Simulation summary

trigonal Li₃LaAs₂ (space group P3̄m1, trigonal) by DFT (r2SCAN) -> modulus of volume elasticity 54 GPa, modulus of rigidity 42 GPa, modulus of elasticity in tension 100.5 GPa
Y2Rh2Al (space group Immm) by DFT (r2SCAN) -> modulus of volume elasticity 112 GPa, modulus of rigidity 34 GPa, modulus of elasticity in tension 93 GPa